DFT results

[r²SCAN] Ag2Mn2AlS6 (C2/m): resistivity times mean free path along worst axis = 103 ×10⁻¹⁶ Ω m², spin polarisation of current = 100 %
[r²SCAN] Ge₃La (Cmcm): resistivity times mean free path along worst axis = 71.8 ×10⁻¹⁶ Ω m²
[r²SCAN] FeNi₃P₂ (Ibam): resistivity times mean free path along worst axis = 43.8 ×10⁻¹⁶ Ω m²
[r²SCAN] YZr₂ (Cmcm): resistivity times mean free path along worst axis = 23.7 ×10⁻¹⁶ Ω m²
[r²SCAN] Au₂Mg₃Sc (Pmc2₁): resistivity times mean free path along worst axis = 26.6 ×10⁻¹⁶ Ω m²
[r2SCAN+rVV10] Ag₅Te₃ (I4/mcm): resistivity times mean free path along worst axis = 52.5 ×10⁻¹⁶ Ω m²
[r²SCAN] FePd₁₄Pt (Amm2): resistivity times mean free path along worst axis = 14.4 ×10⁻¹⁶ Ω m², spin polarisation of current = 28 %
[r²SCAN] InIrTi₄ (C2/m): resistivity times mean free path along worst axis = 42.2 ×10⁻¹⁶ Ω m²
[r2SCAN+rVV10] BiLa₃Ru (P6₃/mmc): resistivity times mean free path along worst axis = 25.8 ×10⁻¹⁶ Ω m²
[r²SCAN] Si₁₀VW₄ (I4/mmm): resistivity times mean free path along worst axis = 67.7 ×10⁻¹⁶ Ω m²
[r²SCAN] NdNiSn (Pnma): resistivity times mean free path along worst axis = 27.7 ×10⁻¹⁶ Ω m²
[r²SCAN] LaMg2Cu9 (P63/mmc): resistivity times mean free path along worst axis = 22.6 ×10⁻¹⁶ Ω m²
[r²SCAN] Hf₆PSi₂ (P6̄2m): resistivity times mean free path along worst axis = 83.7 ×10⁻¹⁶ Ω m²
[r²SCAN] Cu₅Sc₁₂Sn (Immm): resistivity times mean free path along worst axis = 71.7 ×10⁻¹⁶ Ω m², spin polarisation of current = 2 %
[r²SCAN] BIr₂Zn (P6₃/mmc): resistivity times mean free path along worst axis = 8.30 ×10⁻¹⁶ Ω m²
[r²SCAN] Al₄Cr₂Sc (I4/mmm): resistivity times mean free path along worst axis = 74.4 ×10⁻¹⁶ Ω m², spin polarisation of current = -1 %